DFT results

* VLiTeO6 (P-31c): r2SCAN meta-GGA nearest-neighbour V–O distance 1.88 angstrom, nearest-neighbour Te–O distance 1.93 angstrom, nearest-neighbour Li–O distance 2.27 angstrom
* MgNiIn5 (P4/mmm): r2SCAN meta-GGA nearest-neighbour Ni–In distance 2.70 angstrom, nearest-neighbour Mg–In distance 3.16 angstrom
* La2Rh2GeSi (P4mm): r2SCAN meta-GGA nearest-neighbour Rh–Si distance 2.44 angstrom, nearest-neighbour Rh–Ge distance 2.54 angstrom, nearest-neighbour La–Ge distance 3.10 angstrom, nearest-neighbour La–Rh distance 3.11 angstrom
* RuHg2KBr8 (P-1): r²SCAN+rVV10 nearest-neighbour Ru–Br distance 2.49 angstrom, nearest-neighbour Hg–Br distance 2.60 angstrom, nearest-neighbour K–Br distance 3.16 angstrom
* PbCuSm (P63mc): r2SCAN meta-GGA nearest-neighbour Cu–Pb distance 2.76 angstrom, nearest-neighbour Sm–Cu distance 2.98 angstrom
* V2NaK3O7 (C2/m): r2SCAN meta-GGA nearest-neighbour V–O distance 1.68 angstrom, nearest-neighbour Na–O distance 2.32 angstrom, nearest-neighbour K–O distance 2.64 angstrom
* C12H16Br2O2 (P-1): r²SCAN+rVV10 nearest-neighbour C–H distance 1.09 angstrom, nearest-neighbour C–O distance 1.21 angstrom, first-neighbor distance r(C–C) 1.50 angstrom, nearest-neighbour C–Br distance 1.98 angstrom
* La2Fe14B (P42/mnm): r2SCAN meta-GGA nearest-neighbour Fe–B distance 2.09 angstrom, first-neighbor distance r(Fe–Fe) 2.41 angstrom, nearest-neighbour La–B distance 2.97 angstrom, nearest-neighbour La–Fe distance 3.10 angstrom